Formula	Symmetry	Functional	Result
CdAc2Cl8	C2/m, #12	r2SCAN+rVV10	unit-cell volume (22 atoms) 614.0 Å³
Na4Ga3Ge3O13H	P63, #173	r²SCAN	unit cell volume 699.8 Å³; number of atoms in the cell 48
orthorhombic ZnSnN2	Pna21	r²SCAN	volume of the conventional unit cell (Z = 4) 215.8 Å³
Be2MgCl6	P-1, #2	r2SCAN+rVV10	conventional cell volume (Z = 1) 183.2 Å³; volume per atom 20.36 Å³